We ran r²SCAN+rVV10 on CuCoMnTe3 (copper cobalt manganese telluride) (P2_1/m, monoclinic) and found that its quadrupole coupling size (Co) is 38.0 MHz, its highest NQR line (Co) is 7.93 MHz, its field gradient Vzz (Mn) is -1.63 ×10²¹ V/m², its field gradient's asymmetry (Mn) is 0.16, its quadrupole coupling size (Mn) is 13.0 MHz and its highest NQR line (Mn) is 3.88 MHz.
When Fe6Ga2Al intermetallic (C2/m, monoclinic) is calculated with r²SCAN, the quadrupole coupling size (Al) is 7.28 MHz and the highest NQR line (Al) is 2.16 MHz.
We ran r²SCAN+rVV10 on C18H12N2O2 (P-1, triclinic) and found that its quadrupole coupling size (N) is 2.86 MHz and its highest NQR line (N) is 2.51 MHz.
We ran r²SCAN on Ca2RuPdN (P4/mmm) and found that its quadrupole coupling size (Ru) is 211 MHz, its highest NQR line (Ru) is 63.4 MHz, its field gradient Vzz (N) is -4.69 ×10²¹ V/m², its field gradient's asymmetry (N) is 0.00, its quadrupole coupling size (N) is 2.32 MHz and its highest NQR line (N) is 1.74 MHz.
When LaCu2InSn intermetallic (P4/nmm, tetragonal) is calculated with r²SCAN, the quadrupole coupling size (In) is 155 MHz, the highest NQR line (In) is 25.8 MHz, the field gradient Vzz (Sn) is 3.99 ×10²¹ V/m² and the field gradient's asymmetry (Sn) is 0.00.
We ran r²SCAN+rVV10 on C14H12ClNO2S (P-1, triclinic) and found that its quadrupole coupling size (S) is 39.1 MHz, its highest NQR line (S) is 21.4 MHz, its field gradient Vzz (Cl) is 34.5 ×10²¹ V/m², its field gradient's asymmetry (Cl) is 0.08, its quadrupole coupling size (Cl) is 68.1 MHz and its highest NQR line (Cl) is 34.1 MHz.
We ran r²SCAN on BaNiHfS3 (barium nickel hafnium sulfide) (Cmcm, orthorhombic) and found that its quadrupole coupling size (Ni) is 7.50 MHz, its highest NQR line (Ni) is 4.01 MHz, its field gradient Vzz (Hf) is -8.83 ×10²¹ V/m², its field gradient's asymmetry (Hf) is 0.68, its quadrupole coupling size (Hf) is 720 MHz and its highest NQR line (Hf) is 147 MHz.
We ran r²SCAN on TaSrAsO6 (P312, trigonal) and found that its quadrupole coupling size (Ta) is 1386 MHz, its highest NQR line (Ta) is 297 MHz, its field gradient Vzz (As) is -0.86 ×10²¹ V/m², its field gradient's asymmetry (As) is 0.00, its quadrupole coupling size (As) is 6.49 MHz and its highest NQR line (As) is 3.25 MHz.
We ran r²SCAN on Sr3AuIn3Ge2 (strontium gold indium germanide) (P-62m, hexagonal) and found that its quadrupole coupling size (In) is 134 MHz, its highest NQR line (In) is 22.4 MHz, its field gradient Vzz (Ge) is -16.6 ×10²¹ V/m², its field gradient's asymmetry (Ge) is 0.00, its quadrupole coupling size (Ge) is 78.6 MHz and its highest NQR line (Ge) is 13.1 MHz.
When CaScSb (calcium scandium antimonide) (I4/mmm, tetragonal) is calculated with r²SCAN+rVV10, the quadrupole coupling size (Sc) is 18.2 MHz, the highest NQR line (Sc) is 3.72 MHz, the field gradient Vzz (Sb) is -0.32 ×10²¹ V/m², the field gradient's asymmetry (Sb) is 0.00, the quadrupole coupling size (Sb) is 4.22 MHz and the highest NQR line (Sb) is 1.27 MHz.
We ran r²SCAN+rVV10 on CsInI4 (cesium indium iodide) (P2_1/c, monoclinic) and found that its quadrupole coupling size (In) is 50.7 MHz and its highest NQR line (In) is 8.37 MHz.
We ran r²SCAN+U on Sr2Cr2F10·H2O (Cmce) and found that its quadrupole coupling size (H) is 0.223 MHz and its highest NQR line (H) is 0.175 MHz.
We ran r²SCAN on CaMgZn intermetallic (Cmcm, orthorhombic) and found that its quadrupole coupling size (Mg) is 5.70 MHz, its highest NQR line (Mg) is 1.71 MHz, its field gradient Vzz (Zn) is -2.67 ×10²¹ V/m², its field gradient's asymmetry (Zn) is 0.17, its quadrupole coupling size (Zn) is 7.87 MHz and its highest NQR line (Zn) is 2.35 MHz.
When TiNb2Zn (P4/mmm) is calculated with r²SCAN, the quadrupole coupling size (Nb) is 19.6 MHz, the highest NQR line (Nb) is 3.05 MHz, the field gradient Vzz (Zn) is -1.34 ×10²¹ V/m², the field gradient's asymmetry (Zn) is 0.00, the quadrupole coupling size (Zn) is 3.96 MHz and the highest NQR line (Zn) is 1.19 MHz.
We ran r²SCAN on GaMgBO4 (Cmcm, orthorhombic) and found that its quadrupole coupling size (Ga) is 34.0 MHz, its highest NQR line (Ga) is 19.5 MHz, its field gradient Vzz (B) is -0.47 ×10²¹ V/m², its field gradient's asymmetry (B) is 0.63, its quadrupole coupling size (B) is 0.466 MHz and its highest NQR line (B) is 0.248 MHz.
We ran r²SCAN on K2LiRh3F12 (potassium lithium rhodium fluoride) (R-3m, rhombohedral) and found that its quadrupole coupling size (Li) is 0.028 MHz, its highest NQR line (Li) is 0.014 MHz, its field gradient Vzz (Rh) is -10.3 ×10²¹ V/m² and its field gradient's asymmetry (Rh) is 0.14.